compound & symmetry & system & method & remark & result & experiment \\
\hline
Al$_4$FeNi$_3$ & No. 123 & +2.4% biaxial strain parallel to (100) & EAM (force field) & - & lowest optical phonon at the zone centre (negative if imaginary) 80.00 cm⁻¹ & - \\
trirutile magnesium tantalate & - & N$_{\mathrm{O}}$, crystallographic site 4f, (x, y, z) = (0.31, 0.31, 0) & r²SCAN with HSE06 band edges & further charges may be stable & zero phonon line (electron capture at charge 0) 3.00 eV; relaxation energy (electron capture at charge 0) 1.42 eV; mean phonon energy (electron capture at charge 0) 64 meV; lower bound on the Huang Rhys factor (electron capture at charge 0) 22.2; emission peak if radiative (electron capture at charge 0) 1.59 eV & - \\
GeMgNiO$_4$ & No. 74 & for T = 300 K & r²SCAN+U & - & frequency below which heat is carried (50%) 88 cm-1; frequency below which heat is carried (90%) 193 cm-1 & - \\
γ′-trinickel aluminide & - & - & HISS & - & magnetic moment 0.30 μB per atom & saturation moment per atom = 0.0563 μB (magnetization measurement) \\
Fe$_2$GaO$_4$ & No. 15 & - & r²SCAN+U & - & magnetic moment 0.00 μB per atom & Fe2GaO4 (spinel, Fd-3m): saturation moment per atom = 0.679 μB (quenched) \\
Cu$_2$LaLuO$_2$Te$_2$ & No. 99 & - & MACE-MPA-0 (machine-learned potential) & - & volume 19.6 Å³ per atom & - \\
KSe$_4$TaTl$_2$ & No. 121 & - & r²SCAN+rVV10 & - & field gradient Vzz (Ta) 8.06 ×10²¹ V/m²; field gradient's asymmetry (Ta) 0.00; quadrupole coupling size (Ta) 618 MHz; highest NQR line (Ta) 132 MHz; field gradient Vzz (Se) -5.41 ×10²¹ V/m²; field gradient's asymmetry (Se) 0.81 & - \\
CsPbS$_4$V & No. 11 & - & r²SCAN+rVV10 & - & electron effective mass 3.60 electron masses & - \\
Pnma PdSi(011)/P2$_1$2$_1$2$_1$ BaGeO$_3$(001) interface & - & - & r²SCAN+rVV10 & - & shortest distance across 1.75 Å; interface dipole 3.04 eV & - \\
amorphous Si67Ba33 oxide & - & - & r²SCAN with HSE06's shift & a learned potential made the glass & theoretical Tauc gap 6.13 eV; refractive index at 633 nm 1.633 & - \\
Ti2PdCu2 & P4/nmm & - & DFT (r2SCAN) & - & volume 14.2 Å³ per atom & - \\
Ge$_4$La$_3$Rh$_2$ & No. 12 & - & DFT (r2SCAN) & - & elastic constant (C11) 129 GPa; elastic constant (C12) 76.9 GPa; elastic constant (C13) 53.7 GPa; elastic constant (C22) 154 GPa; elastic constant (C23) 42.7 GPa; elastic constant (C33) 177 GPa & - \\
Pd3Bi2Sb & Cmcm & - & DFT (r2SCAN) & - & states at the Fermi level 0.44 per eV per atom & - \\
YbPtIn2 & Cmcm & - & DFT (r2SCAN) & - & electrons per atom (filled shells, In 5s) 1.0; band centre from the Fermi level (filled shells, In 5s) -6.08 eV; electrons per atom (filled shells, In 5p) 2.1; band centre from the Fermi level (filled shells, In 5p) -3.12 eV & - \\
wolframite-type InVO4 & P2/c & Er substituting for In, 1 in 4 & DFT (PBEsol) & - & substitution energy -4.81 eV & - \\
S$_5$Sn$_4$Sr$_2$Te & No. 5 & - & AM05 & doubtful: the cell and its end members may not have kept one structure & energy of mixing from SrSn2Te3 and SrSn2S3 in the Immm structure 22.61 meV/atom & - \\
CaO$_8$Sc$_4$Sr & No. 216 & - & BLYP & doubtful: it includes the strain energy of another functional's geometry & formation energy -3.54 eV per atom & - \\
OS$_3$Zn$_4$ & No. 215 & - & hybrid DFT (HSE06) & - & electronic permittivity 4.98; refractive index 2.23; birefringence 0.000; reflectance below the gap 0.145; electronic polarisability 18.9 Å³ per formula unit & - \\
BN$_3$Zr$_4$ & No. 221 & - & linear response in r²SCAN & - & electron-phonon coupling λ 0.61 & - \\
Co$_{60}$Zr$_{15}$Si$_5$P$_{20}$ amorphous alloy & - & - & DFT (r2SCAN) & a learned potential made the glass & harmonic heat capacity (500 K) 0.423 J/(g K); harmonic heat capacity (600 K) 0.428 J/(g K) & - \\
CoPd$_4$Pt$_3$ & No. 12 & - & DFT (r2SCAN) & - & quadrupole coupling size (Co) 45.3 MHz; highest NQR line (Co) 9.48 MHz & - \\
SrPdP & Pmc21 & - & DFT (r2SCAN) & - & energy above hull 17 meV/atom; cohesive energy 4.19 eV/atom; density 5.66 g/cm³ & - \\
LuO$_6$Sr$_2$W & No. 12 & +2.25% shear, axes [100] and [010] & PET-OMAD-S (machine-learned potential) & without LO-TO splitting & highest zone-center phonon 759 cm⁻¹ & - \\
Ti2NiGe2 & C2/m & - & hybrid DFT (HSE06) & - & theoretical band gap 0.00 eV & - \\
AuCa$_2$Ga & No. 11 & - & DFT (r2SCAN) & - & electrons per atom (filled shells, Au 5d) 9.7; band centre from the Fermi level (filled shells, Au 5d) -4.89 eV; electrons per atom (filled shells, Ga 4s) 1.6; band centre from the Fermi level (filled shells, Ga 4s) -6.03 eV; electrons per atom (filled shells, Ga 4p) 3.2; band centre from the Fermi level (filled shells, Ga 4p) -1.65 eV & - \\
F$_6$Tl$_3$V & No. 166 & - & r²SCAN+U and HSE06 & - & electronic permittivity 2.91; ionic permittivity 14.9; refractive index 1.71; birefringence 0.045; reflectance below the gap 0.068; electronic polarisability 18.0 Å³ per formula unit & - \\
β-BaZn2As2 & I4/mmm & - & r²SCAN+rVV10 & - & formation energy -0.82 eV per atom & - \\
InLuTe$_3$ & No. 36 & - & r²SCAN+D3(BJ) & - & formation energy -0.98 eV per atom & - \\
Cl$_5$CoKMg & No. 15 & - & r²SCAN+U+rVV10 shifted to the HSE06 gap & - & refractive index at long wavelengths 1.68; electronic permittivity 2.81; refractive index at 589 nm 1.70; birefringence at long wavelengths 0.022; birefringence at 589 nm 0.025; Abbe number 42 & - \\
LiCa2Si3 & Pnnm & (010) surface, ending in Li over Ca & DFT (r2SCAN) & - & work function 2.66 eV & - \\
CoGaO$_6$W & No. 102 & - & r²SCAN+U & - & formation energy -1.86 eV per atom & - \\
BaCl$_6$Rb$_2$Sr & No. 14 & - & r²SCAN+rVV10 & - & electron mass (at 11° from the normal to the ab plane) 0.45 m_e; electron mass (across that direction) 0.44 m_e & - \\